DFT (r2SCAN) predicts that Pd₃Te₂ [R32] (pH: 0) has a potential at which O adsorbs in r2SCAN of 1.02 V, an electrosorption valency of O in r2SCAN of -1.8, a potential at which OH adsorbs in r2SCAN of 1.13 V and an electrosorption valency of OH in r2SCAN of -1.0.